Computed values

- AlGa2As3 (C222): PBEsol electron effective mass 0.06 electron masses